Simulation summary

compound; symmetry; method; result
Ta4Cr3; P6/mmm, #191; DFT-r2SCAN; "5d orbital population per Ta atom (occupied states) 4.0; barycentre of the filled part of the Ta 5d band referenced to the Fermi energy -2.12 eV; 3d orbital population per Cr atom (occupied states) 5.1; barycentre of the filled part of the Cr 3d band referenced to the Fermi energy -1.82 eV"
Mg3IrPd2Ga3; P-62m, #189; DFT-r2SCAN; "4p orbital population per Ga atom (occupied states) 2.6; barycentre of the filled part of the Ga 4p band referenced to the Fermi energy -3.41 eV"
In5Ga5Sn; P-6m2, #187; DFT-r2SCAN; "5s orbital population per In atom (occupied states) 1.4; barycentre of the filled part of the In 5s band referenced to the Fermi energy -4.29 eV; 5p orbital population per In atom (occupied states) 1.5; barycentre of the filled part of the In 5p band referenced to the Fermi energy -3.84 eV; 4s orbital population per Ga atom (occupied states) 1.2; barycentre of the filled part of the Ga 4s band referenced to the Fermi energy -5.60 eV"
Y6CrTe2; P-62m; r²SCAN+rVV10; "4d orbital population per Y atom (occupied states) 2.2; barycentre of the filled part of the Y 4d band referenced to the Fermi energy -1.47 eV; 3d orbital population per Cr atom (occupied states) 4.9; barycentre of the filled part of the Cr 3d band referenced to the Fermi energy -1.94 eV; 5s orbital population per Te atom (occupied states) 1.6; barycentre of the filled part of the Te 5s band referenced to the Fermi energy -12.59 eV"
Ir2Al8Ge; C2/m, #12; DFT-r2SCAN; "5d orbital population per Ir atom (occupied states) 8.1; barycentre of the filled part of the Ir 5d band referenced to the Fermi energy -3.70 eV; 3p orbital population per Al atom (occupied states) 2.1; barycentre of the filled part of the Al 3p band referenced to the Fermi energy -4.52 eV; 4s orbital population per Ge atom (occupied states) 1.3; barycentre of the filled part of the Ge 4s band referenced to the Fermi energy -8.53 eV"
PdPt5Sn2; Pbam; DFT-r2SCAN; "5p orbital population per Sn atom (occupied states) 2.4; barycentre of the filled part of the Sn 5p band referenced to the Fermi energy -5.30 eV"
CaZrTi2O7; P-1, #2; DFT-r2SCAN; "4d orbital population per Zr atom (occupied states) 1.7; barycentre of the filled part of the Zr 4d band referenced to the valence band edge E_v -2.95 eV; 3d orbital population per Ti atom (occupied states) 1.9; barycentre of the filled part of the Ti 3d band referenced to the valence band edge E_v -3.07 eV; 2p orbital population per O atom (occupied states) 5.0; barycentre of the filled part of the O 2p band referenced to the valence band edge E_v -2.09 eV"
Hg2Ga2IBr; Pmc2_1, #26; r²SCAN+rVV10; "5d orbital population per Hg atom (occupied states) 10; barycentre of the filled part of the Hg 5d band referenced to the valence band edge E_v -6.85 eV; 4s orbital population per Ga atom (occupied states) 1.9; barycentre of the filled part of the Ga 4s band referenced to the valence band edge E_v -4.66 eV; 4p orbital population per Ga atom (occupied states) 1.4; 5p orbital population per I atom (occupied states) 5.1"
CaPdGa4; Cmcm, #63; DFT-r2SCAN; "4d orbital population per Pd atom (occupied states) 9.3; barycentre of the filled part of the Pd 4d band referenced to the Fermi energy -3.88 eV; 4s orbital population per Ga atom (occupied states) 1.2; barycentre of the filled part of the Ga 4s band referenced to the Fermi energy -6.10 eV; 4p orbital population per Ga atom (occupied states) 2.2; barycentre of the filled part of the Ga 4p band referenced to the Fermi energy -3.23 eV"
Li2SrNpCl8; P2/m, #10; r²SCAN+U; "6d orbital population per Np atom (occupied states) 2.1; 5f orbital population per Np atom (occupied states) 3.8; barycentre of the filled part of the Np 5f band referenced to the valence band edge E_v -0.85 eV; 3p orbital population per Cl atom (occupied states) 5.5; barycentre of the filled part of the Cl 3p band referenced to the valence band edge E_v -1.45 eV"
SiSe2; P-4m2, #115; r²SCAN+rVV10; "3p orbital population per Si atom (occupied states) 2.3; 4p orbital population per Se atom (occupied states) 4.4; barycentre of the filled part of the Se 4p band referenced to the valence band edge E_v -3.16 eV"
YbCN2; Pnma; DFT-r2SCAN; "2p orbital population per N atom (occupied states) 3.9; barycentre of the filled part of the N 2p band referenced to the valence band edge E_v -6.81 eV"
Au8Ga2Sn; C2/m, #12; DFT-r2SCAN; "5s orbital population per Sn atom (occupied states) 1.7; barycentre of the filled part of the Sn 5s band referenced to the Fermi energy -7.30 eV; 5p orbital population per Sn atom (occupied states) 2.8; barycentre of the filled part of the Sn 5p band referenced to the Fermi energy -4.09 eV"
TlYP2S6; P2_1, #4; DFT-r2SCAN; "6s orbital population per Tl atom (occupied states) 2.0; barycentre of the filled part of the Tl 6s band referenced to the valence band edge E_v -3.66 eV; 6p orbital population per Tl atom (occupied states) 0.8; 4d orbital population per Y atom (occupied states) 1.7; 3p orbital population per P atom (occupied states) 2.9; 3p orbital population per S atom (occupied states) 4.6"
Ca2MgAg3; P-3m1, #164; DFT-r2SCAN; "4d orbital population per Ag atom (occupied states) 9.9; barycentre of the filled part of the Ag 4d band referenced to the Fermi energy -5.08 eV"
Cs2InV2F7; I4/mmm, #139; r²SCAN+U; "5p orbital population per Cs atom (occupied states) 5.9; barycentre of the filled part of the Cs 5p band referenced to the valence band edge E_v -9.12 eV; 5s orbital population per In atom (occupied states) 1.9; barycentre of the filled part of the In 5s band referenced to the valence band edge E_v -3.23 eV; 5p orbital population per In atom (occupied states) 0.4; barycentre of the filled part of the In 5p band referenced to the valence band edge E_v -6.17 eV"
Rb3Mn2SnF9; P-3m1; r²SCAN+U; "4p orbital population per Rb atom (occupied states) 6.0; barycentre of the filled part of the Rb 4p band referenced to the valence band edge E_v -10.52 eV; 3d orbital population per Mn atom (occupied states) 5.1; barycentre of the filled part of the Mn 3d band referenced to the valence band edge E_v -2.32 eV; 5s orbital population per Sn atom (occupied states) 1.8; barycentre of the filled part of the Sn 5s band referenced to the valence band edge E_v -3.89 eV"
Ra2CeAg5S6; C2/m, #12; DFT-r2SCAN; "4d orbital population per Ag atom (occupied states) 9.8; barycentre of the filled part of the Ag 4d band referenced to the valence band edge E_v -4.42 eV; 5d orbital population per Ce atom (occupied states) 1.8; 4f orbital population per Ce atom (occupied states) 1.3; barycentre of the filled part of the Ce 4f band referenced to the valence band edge E_v -0.24 eV; 3p orbital population per S atom (occupied states) 5.0"
C4H16I4N2O2Pb; P2_1/c, #14; r²SCAN+rVV10; "2p orbital population per N atom (occupied states) 3.9; barycentre of the filled part of the N 2p band referenced to the valence band edge E_v -8.74 eV; 1s orbital population per H atom (occupied states) 0.6; barycentre of the filled part of the H 1s band referenced to the valence band edge E_v -7.02 eV; 6s orbital population per Pb atom (occupied states) 2.0; barycentre of the filled part of the Pb 6s band referenced to the valence band edge E_v -7.10 eV"
Y3Mg2Ag; P4/mmm; DFT-r2SCAN; "4d orbital population per Y atom (occupied states) 2.3; barycentre of the filled part of the Y 4d band referenced to the Fermi energy -1.31 eV; 4d orbital population per Ag atom (occupied states) 9.7; barycentre of the filled part of the Ag 4d band referenced to the Fermi energy -5.19 eV"
VRuIr2; P4/mmm, #123; DFT-r2SCAN; "3d orbital population per V atom (occupied states) 3.8; barycentre of the filled part of the V 3d band referenced to the Fermi energy -2.42 eV; 4d orbital population per Ru atom (occupied states) 7.2; barycentre of the filled part of the Ru 4d band referenced to the Fermi energy -2.98 eV; 5d orbital population per Ir atom (occupied states) 7.8; barycentre of the filled part of the Ir 5d band referenced to the Fermi energy -3.64 eV"
Li2ZrTeO6; R3, #146; DFT-r2SCAN; "2p orbital population per O atom (occupied states) 5.1; barycentre of the filled part of the O 2p band referenced to the valence band edge E_v -1.90 eV"
SrTeSe3; Pnma, #62; r²SCAN+rVV10; "5s orbital population per Te atom (occupied states) 1.8; barycentre of the filled part of the Te 5s band referenced to the valence band edge E_v -11.86 eV; 5p orbital population per Te atom (occupied states) 3.3; 4p orbital population per Se atom (occupied states) 4.8; barycentre of the filled part of the Se 4p band referenced to the valence band edge E_v -2.12 eV"
HfNb4S8; P6_3/mmc, #194; DFT-r2SCAN; "5d orbital population per Hf atom (occupied states) 2.6; 4d orbital population per Nb atom (occupied states) 4.2; barycentre of the filled part of the Nb 4d band referenced to the valence band edge E_v -3.68 eV; 3p orbital population per S atom (occupied states) 4.4; barycentre of the filled part of the S 3p band referenced to the valence band edge E_v -4.63 eV"